DFT results

Ru, (11$\bar{2}$0) in-plane biaxial strain of -2.4%
functional: EAM (force field)
lowest ω$_{opt}$(Γ) (< 0 if imaginary): 110.5 cm^-1

Ga$_2$InAs$_2$Sb in I$\bar{4}$m2, no. 119
functional: DFT-PBEsol
lowest ω$_{opt}$(Γ) (< 0 if imaginary): 52.14 cm^-1

NbTiN$_2$ (niobium titanium nitride) in R3m, no. 160
functional: DFT-PBEsol
lowest ω$_{opt}$(Γ) (< 0 if imaginary): 145.9 cm^-1

Hg$_6$S$_5$Se in P$\bar{4}$m2, no. 115
functional: DFT-PBEsol
lowest ω$_{opt}$(Γ) (< 0 if imaginary): 18.20 cm^-1

LiBSnO$_4$ in I$\bar{4}$, no. 82
functional: PET-OMat-S (machine-learned potential)
lowest ω$_{opt}$(Γ) (< 0 if imaginary): 187.3 cm^-1
average lattice thermal conductivity at 300 K: 7.811 W/mK
κ$_L$ (⊥ c, 300 K): 8.016 W/mK
c-axis κ$_{lat}$ at 300 K: 7.403 W/mK
lattice thermal conductivity (κ$_{xx}$ + κ$_{yy}$ + κ$_{zz}$)/3 at 300 K with one isotope per element: 8.013 W/mK

ReC$_2$ (rhenium carbide) in P6$_3$/mmc, no. 194
functional: DFT-PBEsol
lowest ω$_{opt}$(Γ) (< 0 if imaginary): -65.23 cm^-1

KLiTe (potassium lithium telluride) in P4/nmm, no. 129, at 2 GPa
functional: DFT-PBEsol
lowest ω$_{opt}$(Γ) (< 0 if imaginary): 69.55 cm^-1
average lattice thermal conductivity at 300 K: 3.795 W/mK
κ$_L$ (⊥ c, 300 K): 4.591 W/mK
c-axis κ$_{lat}$ at 300 K: 2.203 W/mK
lattice thermal conductivity (κ$_{xx}$ + κ$_{yy}$ + κ$_{zz}$)/3 at 300 K with one isotope per element: 4.010 W/mK

SnGe2S3 in P-3m1
functional: SevenNet-l3i5 (machine-learned potential)
lowest ω$_{opt}$(Γ) (< 0 if imaginary): -109.5 cm^-1

TaW$_2$ intermetallic in I4/mmm, no. 139, same cell size and shape as TaNi$_2$
functional: PET-OMAD-S (machine-learned potential)
lowest ω$_{opt}$(Γ) (< 0 if imaginary): 237.7 cm^-1

rock-salt PbSe in Fm$\bar{3}$m, no. 225, (111) in-plane biaxial strain of -0.5%
functional: DFT-PBEsol
lowest ω$_{opt}$(Γ) (< 0 if imaginary): 49.51 cm^-1

cubic SrF$_2$, (001) in-plane biaxial strain of -1.6%
functional: DFT-PBEsol
lowest ω$_{opt}$(Γ) (< 0 if imaginary): 227.0 cm^-1
average lattice thermal conductivity at 300 K: 10.82 W/mK
κ$_L$ (⊥ c, 300 K): 10.90 W/mK
c-axis κ$_{lat}$ at 300 K: 10.68 W/mK
lattice thermal conductivity (κ$_{xx}$ + κ$_{yy}$ + κ$_{zz}$)/3 at 300 K with one isotope per element: 10.84 W/mK
experiment: unstrained SrF2 (Fm-3m): thermal conductivity = 0.1 W/(cm K), or 10 W/(m K); unstrained SrF2 (cubic, Fm-3m): thermal conductivity = 8.3 W/(m K) (single crystal, 300 K)

rock-salt HfC, sheared by +1.5% between the [001] and [110] axes
functional: PET-MAD-S 1.6 (machine-learned potential)
lowest ω$_{opt}$(Γ) (< 0 if imaginary): 408.9 cm^-1